r²SCAN predicts that Si on Y's site next to Si on Y's site in cubic Y2O3 (Ia-3) (remark: the host may rearrange around Si_Y–Si_Y(0)) has a (+2/0) CTL above the VBM of 3.76 eV.

r²SCAN gives Ni3Pd3Sn2 (Pmmm) an elastic tensor component C11 of 241 GPa, an elastic tensor component C12 of 143 GPa, an elastic tensor component C13 of 143 GPa, an elastic tensor component C22 of 243 GPa, an elastic tensor component C23 of 138 GPa and an elastic tensor component C33 of 234 GPa.